Computed values

C7H8N4S (P2_1) was studied in PET-MAD-S 1.6+D3(BJ) (machine-learned potential), where its unit cell volume equals 401.8 Å³ and its number of atoms in the cell equals 40.